{"formula": "tetragonal V2WMn3", "sg": "P4/mmm", "xc": "r2SCAN + spin-orbit coupling", "orbital moments (spins along c, V) [μB]": -0.026, "orbital moments (spins along a, V) [μB]": -0.027}
{"formula": "tetragonal CuZn2AlS4(110)", "sg": "I-42m", "case": "outermost layer CuAlS2, subsurface Zn2S2, from the bulk band edges", "xc": "HSE06 hybrid DFT", "surface electron affinity [eV]": 3.2}
{"formula": "monoclinic Ga3Al", "sg": "Cm", "xc": "G₀W₀@r2SCAN", "lifetime of electrons at 2 eV by G0W0 [fs]": 16.0, "inelastic mean free path of electrons at 2 eV by G0W0 [nm]": 18.4, "inelastic mean free path of electrons at 5 eV by G0W0 [nm]": 3.0, "lifetime of holes at 2 eV by G0W0 [fs]": 12.9, "inelastic mean free path of holes at 2 eV by G0W0 [nm]": 13.2}
{"formula": "monoclinic C14H16O8S", "sg": "P2_1", "xc": "r2SCAN+rVV10", "mean Bader charge (C) [e]": 0.35, "mean Bader charge (H) [e]": 0.11, "mean Bader charge (O) [e]": -1.23, "mean Bader charge (S) [e]": 3.24}
{"formula": "NbReMo2Se8", "sg": "Pmm2", "xc": "r2SCAN+D3(BJ)", "theoretical band gap [eV]": 0.0}
{"formula": "cubic NiCu3", "sg": "Pm-3m", "case": "lattice parameters set to NiPt3 values", "xc": "HSE06 hybrid DFT", "net moment [μB per atom]": 0.3}
{"formula": "hexagonal RhB", "xc": "HISS", "lowest optical phonon at the zone centre (negative if imaginary) [cm⁻¹]": 218.1}
{"formula": "trigonal Pt2S3Te", "sg": "P3m1", "xc": "r2SCAN meta-GGA", "remark": "doubtful: it includes the strain energy of another functional's geometry", "energy of formation [eV per atom]": -0.4}
{"formula": "Cs2NiGeBr6", "sg": "Fm-3m", "xc": "HSE06 hybrid DFT", "sizes of the largest moments within atomic spheres (Ni) [μB]": 1.61}
{"formula": "double perovskite Sr2CaWO6", "sg": "P2_1/c", "case": "mobile electrons", "xc": "r2SCAN + spin-orbit coupling", "Seebeck coefficient at 600 K (doping 1e+18 per cm³) [μV/K]": -704, "Seebeck coefficient at 600 K (doping 1e+19 per cm³) [μV/K]": -507, "Seebeck coefficient at 600 K (doping 1e+20 per cm³) [μV/K]": -315, "Seebeck coefficient at 600 K (doping 1e+21 per cm³) [μV/K]": -149}
{"formula": "HfSeS", "sg": "P3m1", "case": "holes", "xc": "HSE06 + spin-orbit coupling", "highest power factor over relaxation time (with a coefficient of at least 100 microvolt per K, 300 K) [×10¹⁰ W/(m K² s)]": 5.4}
{"formula": "Bi2CuPdO6", "sg": "P21/c", "xc": "HSE06 hybrid DFT", "theoretical least direct gap [eV]": 1.91, "theoretical band gap with spin-orbit coupling [eV]": 1.78}